First-principles data

DFT-PBEsol run on PdAu₅Zn₄ in Cmmm finished: volume of the conventional unit cell = 306.1 Å³, number of atoms in the cell = 20
DFT-r2SCAN run on Ba₆SrO₇ in R3̄ finished: volume of the conventional unit cell (hexagonal axes) = 869.4 Å³, number of formula units Z = 3
CHGNet 0.3.0 (machine-learned potential) run on TaAl₂ in I4/mmm finished: volume of the conventional unit cell = 100.4 Å³, number of atoms in the cell = 6
AM05 run on InSn₂ in I4/mmm (remark: doubtful: it relaxed to a cell whose proportions differ from the given one's by over 8%) finished: volume of the conventional unit cell (Z = 2) = 160.1 Å³
r²SCAN-L run on Ta₂Hf₅ in I4/mmm finished: volume of the conventional unit cell (Z = 2) = 297.5 Å³
DFT-r2SCAN run on Ca₂Ru₂O₇ in Ima2 finished: volume of the conventional unit cell (Z = 4) = 533.3 Å³
r²SCAN+rVV10 run on Pd(SO4)2·2H2O in P21/c finished: volume of the conventional unit cell = 333.9 Å³, number of formula units Z = 2
DFT-r2SCAN run on Cu₃GaS₄ in Amm2 finished: volume of the conventional unit cell (Z = 2) = 287.0 Å³
DFT-r2SCAN run on AgBC₄P₂N₂ in Cmm2 finished: volume of the conventional unit cell = 447.5 Å³, number of formula units Z = 2, volume per atom = 22.38 Å³
DFT-PBEsol run on Nb₅Cu in Cmmm finished: volume of the conventional unit cell = 198.4 Å³, number of atoms in the cell = 12
GFN1-xTB (tight binding) run on Pb₄SSeTe₂ in P2/m finished: volume of the conventional unit cell = 217.0 Å³, number of atoms in the cell = 8
DFT-PBEsol run on Be₂Mn in P6₃/mmc finished: volume of the conventional unit cell (12 atoms) = 97.92 Å³
DFT-r2SCAN run on Ce2Pt in Pnma finished: volume of the conventional unit cell = 324.0 Å³, number of atoms in the cell = 12, volume per atom = 27.00 Å³
r²SCAN+rVV10 run on β-ZrNBr finished: volume of the conventional unit cell (hexagonal axes) = 337.0 Å³, number of atoms in the cell = 18, volume per atom = 18.72 Å³
DFT-r2SCAN run on BaSrGa₂ in Amm2 finished: volume of the conventional unit cell = 269.8 Å³, number of formula units Z = 2
DFT-r2SCAN run on KOsO₃ in Pm3̄m finished: volume of the conventional unit cell (Z = 1) = 58.95 Å³
DFT-PBEsol run on TaNbO₅ in Pm finished: volume of the conventional unit cell (7 atoms) = 96.13 Å³, volume per atom = 13.73 Å³
rev-vdW-DF2 run on α-BeCl₂ in Ibam finished: volume of the conventional unit cell = 262.2 Å³, number of formula units Z = 4
rev-vdW-DF2 run on GaBNP in P3m1 finished: volume of the conventional unit cell = 53.19 Å³, number of formula units Z = 1
rVV10 run on C₃H₅NTe₂ in P1̄ finished: volume of the conventional unit cell (22 atoms) = 329.2 Å³
PET-MAD-S 1.6+D3(BJ) (machine-learned potential) run on YGa₂AlN₄ in Pm finished: volume of the conventional unit cell = 200.7 Å³, number of formula units Z = 2
optB88-vdW run on beta-pyrochlore KOs₂O₆ finished: volume of the conventional unit cell (Z = 8) = 1049 Å³, volume per atom = 14.57 Å³
DFT-r2SCAN run on KAgF₃ in P2₁/c finished: volume of the conventional unit cell (20 atoms) = 318.8 Å³
DFT-r2SCAN run on Ru3GeSi2 in P4/mmm finished: volume of the conventional unit cell = 76.93 Å³, number of atoms in the cell = 6
PET-MAD-S 1.6 (machine-learned potential) run on Ti₃MoSi₃Ge in Pm finished: volume of the conventional unit cell (8 atoms) = 121.2 Å³
DFT-r2SCAN run on AuHfN in R3̄m finished: volume of the conventional unit cell (hexagonal axes) = 293.9 Å³, number of formula units Z = 6
rev-vdW-DF2 run on CdCu₂ZnO₄ in Pmmm finished: volume of the conventional unit cell = 97.71 Å³, number of formula units Z = 1
DFT-PBEsol run on VMoN in P4/nmm finished: volume of the conventional unit cell (Z = 2) = 64.86 Å³
DFT-PBE run on InGaNAs in R3m finished: volume of the conventional unit cell (hexagonal axes) = 236.2 Å³, number of formula units Z = 3
MACE-MPA-0 (machine-learned potential) run on RbICl2 in P63/mmc finished: volume of the conventional unit cell = 389.1 Å³, number of formula units Z = 2
DFT-r2SCAN run on KN₂ in C2/m finished: volume of the conventional unit cell = 110.9 Å³, number of atoms in the cell = 6, volume per atom = 18.48 Å³
TM run on NaInF₂Cl₂ in P4/mmm finished: volume of the conventional unit cell = 137.9 Å³, number of formula units Z = 1, volume per atom = 22.98 Å³